* Hf₄NiPd [P4/nbm, tetragonal]: DFT (PBE) net magnetic moment μ 0.00 Bohr magnetons per atom
* La₂Pt₂H [Amm2, orthorhombic]: r²SCAN+rVV10 net magnetic moment μ 0.00 Bohr magnetons per atom
* NaOH [P21/c]: r²SCAN+rVV10 net magnetic moment μ 0.00 Bohr magnetons per atom
* Cs₂TiGe₃O₉ [P6₃/m, hexagonal]: r²SCAN+rVV10 net magnetic moment μ 0.00 Bohr magnetons per atom
* NbMnBe [Pnma, orthorhombic]: DFT (r2SCAN) net magnetic moment μ 0.00 Bohr magnetons per atom
* Sn2P2S6 [Pc]: DFT (r2SCAN) net magnetic moment μ 0.00 Bohr magnetons per atom
* La2LuAl [P4/mmm]: DFT (r2SCAN) net magnetic moment μ 0.00 Bohr magnetons per atom
* lautite (CuAsS): r²SCAN+rVV10 net magnetic moment μ 0.00 Bohr magnetons per atom